First-principles data

Compound & Symmetry & Method & Result \\
\hline
monoclinic Sc4N & C2/c, no. 15 & DFT-r2SCAN & unit-cell volume 396.6 Å³; number of formula units Z 4 \\
tetragonal NbN & I41md, no. 109 & DFT-PBE & unit-cell volume (Z = 4) 87.49 Å³ \\
RuAl2Sn4 & P2/m & DFT-r2SCAN & unit-cell volume (Z = 2) 335.2 Å³; volume per atom 23.94 Å³ \\
monoclinic Na3PdIn3O8 & C2/m, no. 12 & DFT-r2SCAN & unit-cell volume 384.9 Å³; number of atoms in the cell 30; volume per atom 12.83 Å³ \\
rhombohedral CdInAsTe & R3m, no. 160 & r²SCAN+rVV10 & unit-cell volume (hexagonal axes) 373.8 Å³; number of formula units Z 3 \\
trigonal SrLaAu2Ga2 & P-3m1, no. 164 & MACE-MPA-0 (machine-learned potential) & unit-cell volume (6 atoms) 149.4 Å³ \\
rhombohedral IrPt & R-3m, no. 166 & vdW-DF-C09 & unit-cell volume (hexagonal axes, 6 atoms) 87.81 Å³ \\
orthorhombic Se2MoO9 & Cmmm, no. 65 & DFT-PBE & unit-cell volume 353.4 Å³; number of formula units Z 2 \\
monoclinic Y4ScInN6 & Pm, no. 6 & DFT-HSE06 & unit-cell volume (12 atoms) 164.4 Å³; volume per atom 13.70 Å³ \\
monoclinic La2Sr2S3OCl2 & Pm, no. 6 & DFT-r2SCAN & unit-cell volume (Z = 1) 369.3 Å³ \\
orthorhombic Li3SbTe4 & Fmm2, no. 42 & DFT-PBE & unit-cell volume (32 atoms) 1049 Å³; volume per atom 32.79 Å³ \\
γ′-Ni3Al & - & rev-vdW-DF2 & unit-cell volume 44.56 Å³; number of atoms in the cell 4 \\